compound & symmetry & case & functional & remark & result \\
\hline
CNAS (NbAl$_3$Ca$_3$Si$_2$O$_{14}$) & - & element: Ca & r2SCAN, harmonic, at constant volume & - & harmonic phonon specific heat C$_{ph}$ at 298 K using the r2SCAN functional 393 J/(mol K) \\
glassy Si$_{21.7}$Ti$_{8.5}$Al$_{3.7}$O$_{66}$ & - & - & r2SCAN+rVV10 & a learned potential made the glass & vibrational entropy (300 K) 1.83 k_B per atom; zero-point energy (ZPE) 96.1 meV atom⁻¹ \\
orthorhombic Nb$_2$CaO$_4$ & #57 & - & r2SCAN & - & C$_V$,m at 50 K 9.1 J/(mol K); C$_V$,m at 100 K 37.8 J/(mol K); C$_V$,m at 200 K 98.0 J/(mol K); C$_V$,m at 298 K 130.2 J/(mol K); C$_V$,m at 600 K 161.7 J/(mol K); C$_V$,m at 1000 K 169.4 J/(mol K) \\
(110) tetragonal Ni$_3$Pd surface & #123 & 5.5 Å film & PBEsol+DMFT & - & electronic specific heat coefficient C$_{el}$/T 176.60 mJ/(mol K²) \\
hexagonal RhScGe & #189 & - & PBEsol+DMFT & - & electronic specific heat coefficient C$_{el}$/T 3.039 mJ/(mol K²) \\
tetragonal HfMgN$_2$ & #141 & - & r2SCAN & - & C$_V$,m at 50 K 9.6 J/(mol K); C$_V$,m at 100 K 27.6 J/(mol K); C$_V$,m at 200 K 58.4 J/(mol K); C$_V$,m at 298 K 75.6 J/(mol K); C$_V$,m at 600 K 92.4 J/(mol K); C$_V$,m at 1000 K 96.8 J/(mol K) \\
tetragonal ZnAu$_2$Y$_2$ & #127 & - & r2SCAN & - & E$_{hull}$ 97 meV atom⁻¹; cohesive energy of the solid 4.05 eV per atom; density of states at the Fermi level 0.80 per eV per atom; bare Sommerfeld coefficient 9.45 mJ/(mol K²); ρ 9.38 g/cm^3; SOC-corrected formation energy -0.768 eV per atom \\
monoclinic Cu$_4$Ni$_3$ & #12 & - & PBEsol+DMFT & - & electronic specific heat coefficient C$_{el}$/T 36.624 mJ/(mol K²) \\
monoclinic NbP$_2$ (niobium diphosphide) & #12 & - & PBEsol+DMFT & - & electronic specific heat coefficient C$_{el}$/T 0.297 mJ/(mol K²) \\
cubic RhBaP & #198 & - & r2SCAN & - & E$_{hull}$ 0.0 meV atom⁻¹; cohesive energy of the solid 4.75 eV per atom; density of states at the Fermi level 0.27 per eV per atom; bare Sommerfeld coefficient 1.95 mJ/(mol K²); ρ 6.56 g/cm^3 \\
orthorhombic Zr$_3$C$_2$ & #70 & - & r2SCAN & - & E$_{hull}$ 0.0 meV atom⁻¹; cohesive energy of the solid 7.35 eV per atom; density of states at the Fermi level 0.29 per eV per atom; bare Sommerfeld coefficient 3.40 mJ/(mol K²); ρ 6.28 g/cm^3 \\
glassy GeAsTeS (atomic ratio Ge:As:Te:S = 40:13:16:31) & - & - & r2SCAN+rVV10 & a learned potential made the glass & vibrational entropy (300 K) 4.40 k_B per atom; zero-point energy (ZPE) 32.0 meV atom⁻¹ \\
orthorhombic (NH$_4$)$_2$C$_2$O$_4$·H$_2$O & #18 & - & r2SCAN+rVV10 & - & C$_V$,m at 50 K 38 J/(mol K); C$_V$,m at 100 K 86 J/(mol K); C$_V$,m at 200 K 150 J/(mol K); C$_V$,m at 298 K 194 J/(mol K); C$_V$,m at 600 K 285 J/(mol K); C$_V$,m at 1000 K 357 J/(mol K) \\
monoclinic SnTi$_2$S$_4$ & #12 & - & r2SCAN & - & E$_{hull}$ 64 meV atom⁻¹; cohesive energy of the solid 4.74 eV per atom; density of states at the Fermi level 0.45 per eV per atom; bare Sommerfeld coefficient 7.49 mJ/(mol K²); ρ 3.84 g/cm^3; SOC-corrected formation energy -1.244 eV per atom \\
tetragonal Au$_2$YCa$_2$ & #127 & - & r2SCAN & - & E$_{hull}$ 50 meV atom⁻¹; cohesive energy of the solid 3.75 eV per atom; density of states at the Fermi level 0.57 per eV per atom; bare Sommerfeld coefficient 6.75 mJ/(mol K²); ρ 7.07 g/cm^3; SOC-corrected formation energy -0.736 eV per atom \\
ScPd4Zn5 & P4/mmm & - & r2SCAN & - & E$_{hull}$ 59 meV atom⁻¹; cohesive energy of the solid 3.31 eV per atom; density of states at the Fermi level 0.43 per eV per atom; bare Sommerfeld coefficient 10.0 mJ/(mol K²); ρ 8.97 g/cm^3 \\
tetragonal SnNi$_8$ & #139 & - & PBEsol+DMFT & - & electronic specific heat coefficient C$_{el}$/T 82.332 mJ/(mol K²) \\
β-Nb2N & P-31m & - & PBEsol+DMFT & - & electronic specific heat coefficient C$_{el}$/T 3.033 mJ/(mol K²) \\
rhombohedral Pd$_8$MgLa$_3$ & #160 & - & r2SCAN & - & E$_{hull}$ 53 meV atom⁻¹; cohesive energy of the solid 4.63 eV per atom; density of states at the Fermi level 0.37 per eV per atom; bare Sommerfeld coefficient 10.4 mJ/(mol K²); ρ 9.24 g/cm^3 \\
glassy GeSiSbSe (atomic ratio Ge:Si:Sb:Se = 23:18:18:41) & - & - & r2SCAN+rVV10 & a learned potential made the glass & vibrational entropy (300 K) 4.50 k_B per atom; zero-point energy (ZPE) 32.4 meV atom⁻¹ \\
orthorhombic In$_2$AgSr$_2$ & #38 & - & r2SCAN & - & E$_{hull}$ 49 meV atom⁻¹; cohesive energy of the solid 2.70 eV per atom; density of states at the Fermi level 0.45 per eV per atom; bare Sommerfeld coefficient 5.25 mJ/(mol K²); ρ 5.64 g/cm^3 \\
RbLi2Ga2(BO3)3 & P2/c & - & r2SCAN & - & entropy of lattice vibrations at 50 K 29 J/(mol K); entropy of lattice vibrations at 100 K 85 J/(mol K); entropy of lattice vibrations at 200 K 196 J/(mol K); entropy of lattice vibrations at 298 K 291 J/(mol K); entropy of lattice vibrations at 600 K 513 J/(mol K); entropy of lattice vibrations at 1000 K 707 J/(mol K) \\
tetragonal Ni$_2$YGeSb & #107 & - & PBEsol+DMFT & - & electronic specific heat coefficient C$_{el}$/T 5.690 mJ/(mol K²) \\
LaHfZn17 & R3m & - & r2SCAN & - & E$_{hull}$ 40 meV atom⁻¹; cohesive energy of the solid 2.06 eV per atom; density of states at the Fermi level 0.18 per eV per atom; bare Sommerfeld coefficient 8.2 mJ/(mol K²); ρ 8.11 g/cm^3; SOC-corrected formation energy -0.199 eV per atom \\